DFT results

1. V3WSe8 (space group Cm): r2SCAN+U+rVV10 and PBEsol+U (remark: signs depend on the cell's orientation) piezoelectric stress coefficient (e11) 0.11 C/m², piezoelectric stress coefficient (e12) -0.01 C/m², piezoelectric stress coefficient (e13) -0.12 C/m², piezoelectric stress coefficient (e15) 0.03 C/m², piezoelectric stress coefficient (e24) -0.58 C/m², piezoelectric stress coefficient (e26) 0.14 C/m²
2. MgBeS2 (space group I-42d, tetragonal): r2SCAN (remark: signs depend on the cell's orientation) piezoelectric stress coefficient (e14) 0.10 C/m², piezoelectric stress coefficient (e36) 0.30 C/m²
3. hexagonal germanium oxide: r2SCAN (remark: signs depend on the cell's orientation) piezoelectric stress coefficient (e11) 0.25 C/m², piezoelectric stress coefficient (e14) -0.17 C/m²
4. BaGeIrO6 (space group P312, trigonal): r2SCAN and HSE06 (remark: signs depend on the cell's orientation) piezoelectric stress coefficient (e14) -0.09 C/m², piezoelectric stress coefficient (e22) 0.31 C/m²
5. AgCu3In4Te8 (space group P1, triclinic): r2SCAN+rVV10 and r2SCAN (remark: signs depend on the cell's orientation) piezoelectric stress coefficient (e31) 0.00 C/m², piezoelectric stress coefficient (e32) 0.00 C/m², piezoelectric stress coefficient (e33) 0.00 C/m², piezoelectric stress coefficient (e34) 0.00 C/m², piezoelectric stress coefficient (e35) -0.04 C/m², piezoelectric stress coefficient (e36) -0.01 C/m²
6. Ba4Si2Te5Se3 (space group P1, triclinic): r2SCAN+rVV10 and r2SCAN (remark: signs depend on the cell's orientation) piezoelectric stress coefficient (e31) 0.00 C/m², piezoelectric stress coefficient (e32) -0.01 C/m², piezoelectric stress coefficient (e33) -0.05 C/m², piezoelectric stress coefficient (e34) 0.00 C/m², piezoelectric stress coefficient (e35) 0.05 C/m², piezoelectric stress coefficient (e36) 0.01 C/m²
7. Cu2ZnGeSe2S2 (space group Pmn21, orthorhombic): r2SCAN (remark: signs depend on the cell's orientation) piezoelectric stress coefficient (e15) 0.02 C/m², piezoelectric stress coefficient (e24) 0.00 C/m², piezoelectric stress coefficient (e31) 0.11 C/m², piezoelectric stress coefficient (e32) 0.11 C/m², piezoelectric stress coefficient (e33) -0.01 C/m²
8. CuMg2AlSe4 (space group I-42m, tetragonal): r2SCAN (remark: signs depend on the cell's orientation) piezoelectric stress coefficient (e14) -0.21 C/m², piezoelectric stress coefficient (e36) -0.11 C/m²